[DFT (r2SCAN)] CuSiAsS (R3m, no. 160): electron effective mass in the ab plane = 0.23 mₑ, electron m* (∥ c) = 0.48 mₑ
[r2SCAN+rVV10] Tl3DyBi2S6 (C2/m): me* (7° from [10−1]) = 0.21 mₑ, electron effective mass along b = 0.35 mₑ, me* (13° from [101]) = 0.36 mₑ
[r2SCAN+rVV10] KCaSbCl6 (P312): electron effective mass in the ab plane = 1.7 mₑ, electron m* (∥ c) = 1.1 mₑ
[DFT (r2SCAN)] UH2Te (Pmmn): electron effective mass along b = 3.4 mₑ, effective mass of electrons along the crystallographic a axis = 6.9 mₑ, electron m* (∥ c) = 12 mₑ
[DFT (r2SCAN)] NaCaAlSi₂O₇ (Cmm2, no. 35): effective mass of electrons along the crystallographic a axis = 0.45 mₑ, electron effective mass along b = 0.46 mₑ, electron m* (∥ c) = 0.55 mₑ
[r2SCAN+rVV10] Fr₂SnCl₄ (I4/mmm, no. 139): electron effective mass in the ab plane = 0.24 mₑ, electron m* (∥ c) = 4.6 mₑ
[r2SCAN+rVV10] V(SH)S (P2₁/m, no. 11): effective mass of electrons along the crystallographic a axis = 1.8 mₑ, electron effective mass along b = 7.2 mₑ, electron effective mass perpendicular to the ab plane = 38 mₑ
[DFT (r2SCAN)] AgSnO(PO4) (C2/c): electron effective mass along b = 0.37 mₑ, electron effective mass at 2° from the c axis = 0.39 mₑ, me* at 2° from the (100) plane normal = 0.47 mₑ